Computed values

Formula & Space group & Case & Functional & Result \\
\hline
rhombohedral Ag2Al2Co(11-20) surface & R3m, rhombohedral & 4.2 Å thick & HSE06 hybrid DFT & density of states within about 0.2 eV of the Fermi level 0.328 states/eV per atom; spin polarisation near the Fermi level 25.39 %; largest spin moment on one atom 2.181 μB \\
Sc2NS & R-3m & - & r2SCAN-L & density of states within about 0.2 eV of the Fermi level 0.363 states/eV per atom; mean Fermi velocity 4.877 10⁵ m/s \\
rhombohedral Se5Sn3Te & R3, rhombohedral & cell parameters taken from Pt3TeSe5 & rev-vdW-DF2 & density of states within about 0.2 eV of the Fermi level 0.272 states/eV per atom \\
tetragonal Al8V & I4/mmm, tetragonal & - & optB86b-vdW & density of states within about 0.2 eV of the Fermi level 0.614 states/eV per atom; spin polarisation near the Fermi level 4.53 %; largest spin moment on one atom 0.664 μB \\